DFT results

1. ordered CdSe<sub>0.5</sub>S<sub>0.5</sub> in P3m1, no. 156, F<sub>S</sub>, in the growth regime where the defect forms most readily: r²SCAN+rVV10 with HSE06 band edges (remark: further charges may be stable) formation energy with Fermi level at valence band top (charge +1) -0.20 eV, formation energy with Fermi level at valence band top (charge -1) 3.05 eV
2. rubidium hexachloroplatinate(IV) in Fm3̄m, interstitial Li (Liᵢ), optimal growth conditions for forming the defect: r²SCAN+rVV10 with HSE06 band edges (remark: further charges may be stable) formation energy with Fermi level at valence band top (charge +1) -1.33 eV, formation energy with Fermi level at valence band top (charge 0) 0.78 eV